formula & space group & theory & D(E) averaged from about 0.4 eV below to about 0.4 eV above E$_{F}$ [states/eV per atom] \\
\hline
orthorhombic Ca$_{2}$Zn$_{3}$Ge & Pmc2$_{1}$ & LDA & 0.372 \\
cubic perovskite barium plumbate & - & PBEsol & 0.468 \\